Ta2WTe4Se2 [P3m1] was studied in r²SCAN+rVV10, where its spin polarisation of current equals 0.0 %.
Within PET-OMat-S+D3(BJ) (machine-learned potential), Mg4S2SeTe [Amm2] is found to have a bulk modulus of 50 GPa.
HfAlSi [Cmcm] was studied in r2SCAN, where its absorption of a small sphere in water (400 to 700 nm) equals 9.7 μm²/μm³ and its absorption of a small sphere in water (700 to 1350 nm) equals 6.2 μm²/μm³.
Hf2NbIn [P4/mmm] was studied in r2SCAN, where its plasma frequency equals 4.50 eV, its rms Fermi velocity equals 4.43 ×10⁵ m/s, its resistivity times mean free path equals 11.4 ×10⁻¹⁶ Ω m², its lowest plasma frequency equals 3.08 eV, its highest plasma frequency equals 5.07 eV and its resistivity times mean free path along best axis equals 9.12 ×10⁻¹⁶ Ω m².
Interstitial Cl in diamond-cubic Ge [Fd-3m] was studied in r²SCAN with HSE06 band edges, where its transition level above valence band (+1/0) equals 0.76 eV and its transition level below conduction band (+1/0) equals 0.00 eV.
Zr5Ru4In [P4/mmm] was studied in r2SCAN, where its interband ε2 (0.5 eV) equals 94, its interband ε2 (0.75 eV) equals 53, its interband ε2 (1 eV) equals 45, its interband ε2 (1.25 eV) equals 30, its interband ε2 (1.5 eV) equals 33 and its interband ε2 (2 eV) equals 25.
Within r²SCAN + spin-orbit coupling, conduction electrons in Na2BaMg(PO4)2 [P-3] is found to have a Seebeck coefficient at 300 K (doping 1e+18 per cm³) of -396 μV/K, a Seebeck coefficient at 300 K (doping 1e+19 per cm³) of -206 μV/K and a Seebeck coefficient at 300 K (doping 1e+20 per cm³) of -64 μV/K.
Within derived from displacements and Berry phases for the dielectric response (r²SCAN), Ca5VO6 [C2/m] is found to have a lowest polar vibration of 188 cm⁻¹.